{"compound": "AgCd2AlO4", "space_group": "I-42m", "system": "Si on Al's site, in equilibrium with the phases into which the crystal would decompose", "method": "r²SCAN with HSE06 band edges", "remark": "further charges may be stable; Its formation energy is below zero at every Fermi level, so either the crystal takes up this defect in bulk, or a competing phase that would limit it isn't listed", "formation energy with Fermi level at valence band top (charge +1) [eV]": -1.36}
{"compound": "Cu2FeGaS4", "space_group": "P2221", "method": "r²SCAN", "magnetic moment [μB/atom]": 0.00}
{"compound": "CaMg2AsP", "space_group": "P3m1, no. 156", "method": "r²SCAN", "static dielectric constant": 13.7}
{"compound": "rubidium lead thorium selenide Rb2PbThSe4", "space_group": "P2/m, no. 10", "method": "r²SCAN+rVV10", "energy above hull [meV/atom]": 0.0, "cohesive energy [eV/atom]": 4.28, "density [g/cm³]": 5.83, "formation energy with spin-orbit coupling [eV/atom]": -1.514}
{"compound": "Ca3PN (100)/SiO2 (001) (I-42d) junction", "method": "r²SCAN+rVV10", "shortest distance across [Å]": 1.66}
{"compound": "scandium gold selenide Sc2AuSe", "space_group": "Cmcm, no. 63", "method": "r²SCAN", "interband ε2 (0.5 eV)": 64, "interband ε2 (0.75 eV)": 35, "interband ε2 (1 eV)": 19, "interband ε2 (1.25 eV)": 16, "interband ε2 (1.5 eV)": 13, "interband ε2 (2 eV)": 9.7}
{"compound": "intermetallic TiPt2Au", "space_group": "Pmmn, no. 59", "method": "r²SCAN", "nearest neighbours (Pt–Au) [Å]": 2.78, "nearest neighbours (Ti–Pt) [Å]": 2.80}
{"compound": "intermetallic FePd6Cu", "space_group": "P4/mmm, no. 123", "method": "PBEsol", "magnetic moment [μB/atom]": 0.54}
{"compound": "double perovskite Sr2TbRuO6", "method": "r²SCAN shifted to the HSE06 gap", "refractive index at 589 nm (at 13° from a)": 2.33, "refractive index at 589 nm (along b)": 2.33, "refractive index at 589 nm (at 22° from c)": 2.37}
{"compound": "Cd3Se2Te", "space_group": "P3m1, no. 156", "method": "rSCAN", "volume [Å³/atom]": 31.0}
{"compound": "intermetallic La4RhGa3", "space_group": "Pmm2, no. 25", "method": "r²SCAN", "shear modulus [GPa]": 18.4, "Young's modulus [GPa]": 49.8, "Poisson ratio": 0.35, "density [g/cm³]": 6.75, "hydrostatic bulk modulus [GPa]": 56.0, "universal anisotropy index": 0.52}
{"compound": "Cs3BAs2", "space_group": "C2/c, no. 15", "system": "300 K", "method": "r²SCAN+rVV10", "median free path (heat carriers) [nm]": 11, "median speed (heat carriers) [km/s]": 1.3, "median lifetime (heat carriers) [ps]": 7.6}
{"compound": "pyrite-type SiN2", "system": "-1.2% axial strain in the [001] direction", "method": "HSE12", "calculated smallest direct gap [eV]": 7.889}
{"compound": "Zn3(VO)2(PO4)4", "space_group": "Fmm2, no. 42", "method": "r²SCAN", "energy above hull [meV/atom]": 48, "cohesive energy [eV/atom]": 5.15, "density [g/cm³]": 3.39}
{"compound": "SrMg4Al", "space_group": "Pmma", "method": "r²SCAN", "interband ε2 (3 eV)": 6.4, "interband ε2 (5 eV)": 1.7}
{"compound": "Pd (110)/trigonal Si3N4 (10-10) junction", "method": "r²SCAN+rVV10", "remark": "this method failed a lab check: work of separation", "work of separation [J/m²]": 2.62}
{"compound": "intermetallic Tb2Ni2Al", "space_group": "Immm, no. 71", "system": "interstitial hydrogen atom (H_i)", "method": "r²SCAN", "remark": "4f moments left out", "binding energy of one added H atom [eV]": 0.43, "volume that one added H atom takes up [Å³]": 3.9, "change of the cell's net moment with one H atom added [μB]": 0.00}
{"compound": "KLaTe2 (01-12) grown on BaSnO3 (110)", "method": "r²SCAN+rVV10 with HSE06 band edges", "valence offset (film less substrate) [eV]": 3.19, "conduction offset (film less substrate) [eV]": 2.56}
{"compound": "Sn3SSe3Te2", "space_group": "P3m1, no. 156", "method": "HSE06+D3(BJ)", "density of states within about 0.2 eV of the Fermi level [states/eV per atom]": 0.087}
{"compound": "CsCl-type GdCd", "space_group": "Pm-3m", "method": "r²SCAN", "magnetisation [T]": 1.73, "spin polarisation at Fermi level [%]": 0.0}
{"compound": "Sc6As2SeS3", "space_group": "C2/m, no. 12", "method": "r²SCAN", "absorption of a small sphere in water (400 to 700 nm) [μm²/μm³]": 17, "absorption of a small sphere in water (700 to 1350 nm) [μm²/μm³]": 20}
{"compound": "C7H4AgNO2S2", "space_group": "P2_1/c, no. 14", "method": "r²SCAN+rVV10", "elastic constant (C44) [GPa]": 7.4, "elastic constant (C55) [GPa]": 6.6, "elastic constant (C66) [GPa]": 8.3, "elastic constant (C15) [GPa]": 2.2, "elastic constant (C25) [GPa]": 1.4, "elastic constant (C35) [GPa]": -1.6}
{"compound": "scandium aluminum titanium oxide ScAlTiO5", "space_group": "Amm2, no. 38", "method": "HSE06", "calculated least direct gap [eV]": 4.75}
{"compound": "hexagonal gallium(II) telluride", "system": "substitutional phosphorus on the tellurium site (PTe), 1 out of 16", "method": "rVV10", "substitution energy [eV]": 0.67}